First-principles data

PBEsol gives rhombohedral CsPbCl3 [No. 160] a cell volume (hexagonal axes, 15 atoms) of 531.9 Å³.

r2SCAN gives monoclinic BaMo2O6(SeO3) [No. 4] a cell volume (Z = 2) of 371.0 Å³.

PBEsol predicts that rhombohedral Mo2As2O [No. 166] has a cell volume (hexagonal axes, Z = 3) of 293.3 Å³.

r2SCAN predicts that YBCO-124 (Ba2YCu4O8) has a cell volume of 402.9 Å³ and a number of formula units Z of 2.

LDA gives half-Heusler ScNiBi a cell volume (Z = 4) of 227.0 Å³.

HSE06 predicts that orthorhombic La2Lu4IrTe2 [No. 38] has a cell volume (Z = 2) of 505.8 Å³.

r2SCAN gives orthorhombic AgSc2In [No. 47] a cell volume of 84.71 Å³, a number of atoms in the cell of 4 and a volume per atom of 21.18 Å³.

HSEsol gives CuBe2BS4 [I-4] a cell volume (16 atoms) of 224.0 Å³.

PBEsol gives orthorhombic TaWN2 [No. 38] a cell volume of 248.7 Å³ and a number of atoms in the cell of 24.

HSE06 predicts that monoclinic K2Ti2O5 [No. 12] has a cell volume (18 atoms) of 281.9 Å³.

PBEsol gives cubic Al4As3Bi [No. 215] a cell volume (Z = 1) of 199.5 Å³ and a volume per atom of 24.94 Å³.

MACE-MPA-0 (machine-learned potential) predicts that rhombohedral Si4SO7 [No. 146] has a cell volume (hexagonal axes) of 340.9 Å³ and a number of atoms in the cell of 36.

PET-OMat-S (machine-learned potential) predicts that orthorhombic CoGe2 [No. 64] has a cell volume of 351.8 Å³, a number of atoms in the cell of 24 and a volume per atom of 14.66 Å³.

r2SCAN predicts that rock salt TiC [No. 225] has a cell volume of 81.35 Å³ and a number of formula units Z of 4.

PBE+D3(BJ) predicts that MoTaS2Se2 [P3m1] has a cell volume (6 atoms) of 115.4 Å³ and a volume per atom of 19.24 Å³.

PET-MAD-S 1.6 (machine-learned potential) predicts that monoclinic Cd2SnZn2Te5 [No. 9] has a cell volume of 1344 Å³ and a number of atoms in the cell of 40.